First-principles data

formula, space group, functional, result
TaAl3, P63/mmc, PET-OMat-S (machine-learned potential), unit-cell volume 128.9 Å³; number of formula units Z 2; volume per atom 16.11 Å³
La2Si3O9, #176, r²SCAN+rVV10, cell volume V (28 atoms) 397.0 Å³